DFT results

Crystal; Space group; Method; Remark; Result
Rb2NaInF6; Fm-3m; r²SCAN; -; "unit cell volume 648.8 Å³; number of formula units Z 4"
Co1 Fe1 Mn2; Fm-3m, No. 225; r²SCAN; doubtful; volume of the unit cell (Z = 4) 188.5 Å³
Ca1 O3 Tc1; Pnma, No. 62; r²SCAN; -; volume of the conventional unit cell (20 atoms) 231.6 Å³
Ir1 N2 Rh1 Sr2; Pmmm, No. 47; MACE-MPA-0 (machine-learned potential); -; unit cell volume (6 atoms) 111.4 Å³
HfZrO4; R-3m; GGA-PBEsol; -; unit-cell volume (hexagonal axes, 18 atoms) 192.3 Å³
KB6; Pm-3m; r²SCAN; -; unit cell volume (7 atoms) 74.83 Å³
cubic perovskite SrNbO3; Pm-3m, No. 221; r²SCAN; -; unit cell volume (5 atoms) 65.80 Å³
Ge4 Ni1 Pd2; R-3m, No. 166; GGA-PBEsol; -; "unit-cell volume (hexagonal axes) 340.0 Å³; number of formula units Z 3; volume per atom 16.19 Å³"